Calculations on RuCo4Ga3 intermetallic in P4/mmm, No. 123 with GGA-PBEsol yield a unit cell volume of 92.28 Å³ and a number of atoms in the cell of 8.
With GGA-PBE, we obtain for NiTi in R-3m a unit cell volume (hexagonal axes) of 83.26 Å³ and a number of formula units Z of 3.